Ca-Pd-Zn compound Ca2Pd5Zn5 (Pmmm, No. 47) | r2SCAN meta-GGA | electrons per atom (filled shells, Pd 4d): 9.6 | band centre from the Fermi level (filled shells, Pd 4d): -3.06 eV | electrons per atom (filled shells, Zn 3d): 10 | band centre from the Fermi level (filled shells, Zn 3d): -7.48 eV
Ba2HoRuO6 (Fm-3m) | r2SCAN meta-GGA | electrons per atom (filled shells, Ba 5p): 5.9 | band centre from the valence band top (filled shells, Ba 5p): -11.34 eV | electrons per atom (filled shells, Ho 5d): 1.4 | band centre from the valence band top (filled shells, Ho 5d): -3.26 eV | electrons per atom (filled shells, Ru 4d): 5.5 | band centre from the valence band top (filled shells, Ru 4d): -4.21 eV
Co-Rh-Ir compound Co2Rh5Ir3 (C2/m, No. 12) | r2SCAN meta-GGA | electrons per atom (filled shells, Co 3d): 7.6 | band centre from the Fermi level (filled shells, Co 3d): -2.72 eV | electrons per atom (filled shells, Rh 4d): 8.2 | band centre from the Fermi level (filled shells, Rh 4d): -3.14 eV | electrons per atom (filled shells, Ir 5d): 7.8 | band centre from the Fermi level (filled shells, Ir 5d): -3.75 eV
TiCuGe2 (P4/nmm) | r2SCAN meta-GGA | electrons per atom (filled shells, Ge 4p): 3.0 | band centre from the Fermi level (filled shells, Ge 4p): -3.52 eV
Nb4BSe5 (C2/m, No. 12) | r2SCAN meta-GGA | electrons per atom (filled shells, Nb 4d): 4.0 | band centre from the Fermi level (filled shells, Nb 4d): -3.24 eV | electrons per atom (filled shells, B 2p): 2.5 | band centre from the Fermi level (filled shells, B 2p): -3.41 eV | electrons per atom (filled shells, Se 4p): 4.4 | band centre from the Fermi level (filled shells, Se 4p): -3.44 eV
Mg2GaAs (R-3m) | r2SCAN meta-GGA | electrons per atom (filled shells, As 4p): 5.0 | band centre from the Fermi level (filled shells, As 4p): -3.47 eV
Y4IrTe (Pnma) | r2SCAN meta-GGA | electrons per atom (filled shells, Y 4d): 2.1 | band centre from the Fermi level (filled shells, Y 4d): -1.90 eV | electrons per atom (filled shells, Ir 5d): 8.1 | band centre from the Fermi level (filled shells, Ir 5d): -2.80 eV | electrons per atom (filled shells, Te 5s): 1.6 | band centre from the Fermi level (filled shells, Te 5s): -12.47 eV
rhodium silicide Rh3Si2 (P-3m1, No. 164) | r2SCAN meta-GGA | electrons per atom (filled shells, Rh 4d): 8.4 | band centre from the Fermi level (filled shells, Rh 4d): -3.20 eV | electrons per atom (filled shells, Si 3p): 2.6 | band centre from the Fermi level (filled shells, Si 3p): -4.78 eV
C12H12N4O4Zn (P-1, No. 2) | r²SCAN+rVV10 | electrons per atom (filled shells, N 2p): 3.1 | band centre from the valence band top (filled shells, N 2p): -5.19 eV | electrons per atom (filled shells, H 1s): 0.7 | band centre from the valence band top (filled shells, H 1s): -5.69 eV
sodium silver fluoride NaAg4F7 (P1, No. 1) | r2SCAN meta-GGA | electrons per atom (filled shells, Ag 4d): 9.6 | band centre from the valence band top (filled shells, Ag 4d): -1.81 eV | electrons per atom (filled shells, F 2p): 5.7 | band centre from the valence band top (filled shells, F 2p): -3.68 eV
Ba-Mg-Rh compound BaMg9Rh2 (I4_1/amd, No. 141) | r2SCAN meta-GGA | electrons per atom (filled shells, Ba 5p): 6.0 | band centre from the Fermi level (filled shells, Ba 5p): -13.87 eV | electrons per atom (filled shells, Rh 4d): 9.0 | band centre from the Fermi level (filled shells, Rh 4d): -1.99 eV
lanthanum manganese silicide La2MnSi2 (C2/m, No. 12) | r2SCAN meta-GGA | electrons per atom (filled shells, La 5d): 2.2 | band centre from the Fermi level (filled shells, La 5d): -1.99 eV | electrons per atom (filled shells, La 4f): 0.2 | band centre from the Fermi level (filled shells, La 4f): -1.48 eV | electrons per atom (filled shells, Mn 3d): 5.5 | band centre from the Fermi level (filled shells, Mn 3d): -3.13 eV
Y-Pd-Au compound Y2Pd5Au (Pbam, No. 55) | r2SCAN meta-GGA | electrons per atom (filled shells, Y 4d): 2.0 | band centre from the Fermi level (filled shells, Y 4d): -3.05 eV | electrons per atom (filled shells, Pd 4d): 9.3 | band centre from the Fermi level (filled shells, Pd 4d): -2.85 eV | electrons per atom (filled shells, Au 5d): 9.6 | band centre from the Fermi level (filled shells, Au 5d): -4.82 eV
In-Sn-Bi compound In5Sn4Bi2 (C2/m, No. 12) | r2SCAN meta-GGA | electrons per atom (filled shells, In 5s): 1.3 | band centre from the Fermi level (filled shells, In 5s): -4.67 eV | electrons per atom (filled shells, In 5p): 1.7 | band centre from the Fermi level (filled shells, In 5p): -3.62 eV | electrons per atom (filled shells, Sn 5s): 1.6 | band centre from the Fermi level (filled shells, Sn 5s): -6.59 eV
Ni-Pt-Ga compound Ni12PtGa3 (P4/mmm, No. 123) | r2SCAN meta-GGA | electrons per atom (filled shells, Ni 3d): 8.8 | band centre from the Fermi level (filled shells, Ni 3d): -2.07 eV | electrons per atom (filled shells, Pt 5d): 9.0 | band centre from the Fermi level (filled shells, Pt 5d): -4.19 eV | electrons per atom (filled shells, Ga 4s): 1.3 | band centre from the Fermi level (filled shells, Ga 4s): -7.60 eV
actinium iridium sulfide Ac4Ir2S (R-3m, No. 166) | r²SCAN+rVV10 | electrons per atom (filled shells, Ac 6d): 2.0 | band centre from the Fermi level (filled shells, Ac 6d): -2.60 eV | electrons per atom (filled shells, Ac 5f): 0.3 | band centre from the Fermi level (filled shells, Ac 5f): -2.38 eV | electrons per atom (filled shells, Ir 5d): 8.0 | band centre from the Fermi level (filled shells, Ir 5d): -2.45 eV
samarium ruthenium germanide Sm3Ru2Ge4 (C2/m, No. 12) | r2SCAN meta-GGA | electrons per atom (filled shells, Sm 5d): 2.2 | band centre from the Fermi level (filled shells, Sm 5d): -2.42 eV | electrons per atom (filled shells, Ru 4d): 7.4 | band centre from the Fermi level (filled shells, Ru 4d): -2.35 eV | electrons per atom (filled shells, Ge 4s): 1.4 | band centre from the Fermi level (filled shells, Ge 4s): -8.84 eV
MnN2S2 (P-1, No. 2) | r²SCAN+rVV10 | electrons per atom (filled shells, Mn 3d): 5.2 | band centre from the valence band top (filled shells, Mn 3d): -3.63 eV | electrons per atom (filled shells, N 2p): 3.0 | band centre from the valence band top (filled shells, N 2p): -6.40 eV | electrons per atom (filled shells, S 3p): 4.5 | band centre from the valence band top (filled shells, S 3p): -3.16 eV
C2H13NO12Se2U (P-1, No. 2) | r²SCAN+rVV10 | electrons per atom (filled shells, N 2p): 3.9 | band centre from the valence band top (filled shells, N 2p): -5.93 eV | electrons per atom (filled shells, H 1s): 0.5 | band centre from the valence band top (filled shells, H 1s): -5.20 eV | electrons per atom (filled shells, U 6d): 1.7 | band centre from the valence band top (filled shells, U 6d): -3.09 eV
francium silver sulfide Fr4Ag6S5 (P31m, No. 157) | r²SCAN+rVV10 | electrons per atom (filled shells, Ag 4d): 9.8 | band centre from the valence band top (filled shells, Ag 4d): -3.46 eV | electrons per atom (filled shells, S 3p): 5.0 | band centre from the valence band top (filled shells, S 3p): -1.76 eV
SrPdPtSi2 (I-4m2) | r2SCAN meta-GGA | electrons per atom (filled shells, Pd 4d): 9.3 | band centre from the Fermi level (filled shells, Pd 4d): -3.88 eV | electrons per atom (filled shells, Pt 5d): 9.1 | band centre from the Fermi level (filled shells, Pt 5d): -4.09 eV | electrons per atom (filled shells, Si 3p): 3.1 | band centre from the Fermi level (filled shells, Si 3p): -3.59 eV
Sc-Co-Ru-In compound Sc4CoRu2In (R-3m, No. 166) | r2SCAN meta-GGA | electrons per atom (filled shells, Sc 3d): 1.8 | band centre from the Fermi level (filled shells, Sc 3d): -1.87 eV | electrons per atom (filled shells, Co 3d): 7.9 | band centre from the Fermi level (filled shells, Co 3d): -1.86 eV | electrons per atom (filled shells, Ru 4d): 7.5 | band centre from the Fermi level (filled shells, Ru 4d): -1.95 eV
C2H10Cl4N2Zn (P212121) | r²SCAN+rVV10 | electrons per atom (filled shells, N 2p): 3.9 | band centre from the valence band top (filled shells, N 2p): -7.19 eV | electrons per atom (filled shells, H 1s): 0.5 | band centre from the valence band top (filled shells, H 1s): -5.90 eV | electrons per atom (filled shells, Zn 3d): 10 | band centre from the valence band top (filled shells, Zn 3d): -4.54 eV
NiAsP (P2_1/c, No. 14) | r2SCAN meta-GGA | electrons per atom (filled shells, Ni 3d): 8.7 | band centre from the Fermi level (filled shells, Ni 3d): -3.19 eV | electrons per atom (filled shells, As 4s): 1.7 | band centre from the Fermi level (filled shells, As 4s): -11.35 eV | electrons per atom (filled shells, As 4p): 3.4 | band centre from the Fermi level (filled shells, As 4p): -4.00 eV